First-principles data

Crystal  Space group  System  expt.  Functional  Result
CoPt3  C2/m  -  -  hybrid DFT (HSE06)  lowest optical-branch frequency at the BZ center (negative for an imaginary mode) 86.12 cm^-1
BaMn2(P2O7)2  P-1  at 300 K  -  r²SCAN+U  lattice contribution to the thermal conductivity 3.0 W m⁻¹ K⁻¹; κ_lat without phonon-isotope scattering 3.0 W m⁻¹ K⁻¹; lattice thermal conductivity κ_L for 100 nm grains 2.4 W m⁻¹ K⁻¹; lattice thermal diffusivity 1.5 mm²/s; ρc_v 2.00 MJ/(m³ K); specific-heat-weighted anharmonic phonon linewidth in percent of frequency 1.6
CuC2N3  Cmcm  -  -  r²SCAN+rVV10 and r²SCAN  frequency of the most intense Raman mode 2351 cm^-1; strongest Raman peak area as % of total spectral area 49; Raman scattering efficiency S of the strongest mode 3500 ×10⁻⁹ per cm per sr; Raman scattering efficiency dS/dΩ summed over all modes 7100 ×10⁻⁹ per cm per sr; average electronic permittivity ε_el 4.40
vertical PdS2/HfSe2 heterostructure of monolayers  -  -  -  r²SCAN+rVV10 with HSE06 band edges  conduction band offset (top layer relative to the bottom layer) 0.741 eV
Ca4H6BrCl  C2/m  -0.75% biaxial strain in the (010) plane  -  r²SCAN+D3(BJ)  average volume per atom 14.0 Å³/atom
Hf-Fe-Pd compound Hf2FePd9  P4/mmm  -  -  r²SCAN + SOC  local orbital moment on Fe for spin quantisation along the a axis 0.060 μB
U2CmO6  Cc  -  -  r²SCAN+U  spin splitting between the valence band edges 2.60 eV; opposite-spin CBM relative to the overall CBM 0.39 eV
LaCuBN  P4/nmm  -  -  DFT (r2SCAN)  real dielectric function ε_1(633 nm) -2.9; imaginary part of the dielectric function at 633 nm 3.5
Ag3SbF8  C222  -  -  r²SCAN+rVV10  m_e*[010] 0.64 m₀; electron effective mass along the c axis 0.71 m₀; m_e*[100] 0.80 m₀
bismuth antimonide (BiSb)  R3m  -  BiSb (R-3m): density = 8.392 g/cm³ (284.15 K, specific gravity of Bi-Sb alloy)  rev-vdW-DF2  crystal density 8.17 g/cc; Fermi-level density of states 0.04 per eV per atom
silver iron tin selenide (AgFeSnSe4)  Imma  -1% biaxial strain in the (001) plane  -  DFT (r2SCAN)  N(E) within ~0.4 eV of E_F 0.279 states/eV per atom; spin polarisation of the electronic states near the Fermi level -37.31 %; largest local spin magnetic moment μ_spin 1.170 μB
Ca-Y-Mg compound Ca2YMg  P4mm  -  -  DFT (r2SCAN)  volume dependence of the magnetic moment, ∂ln m/∂ln V 0.13; hydrostatic bulk modulus 25.8 GPa
MnPaI6  C2/m  -  -  r²SCAN+U+rVV10  electron effective mass m* 6.70 m₀
C16H12N2  P2_1/c  -  -  r²SCAN+rVV10  energy above the convex hull 208 meV per atom; cohesive energy of the solid 5.32 eV per atom; crystal density 1.34 g/cc
calcium mercury oxide (CaHg2O2)  Cmc2_1  -  -  DFT (r2SCAN)  crystal density 8.36 g/cc; cohesive energy of the solid 3.25 eV per atom
cesium neodymium oxide (CsNdO2)  P6_3/mmc  at 300 K  -  DFT (r2SCAN)  median mean free path (MFP) of heat-conducting phonons 17 nm; median heat-carrier speed 2.4 km s⁻¹; median lifetime of heat-carrying phonons 8.2 ps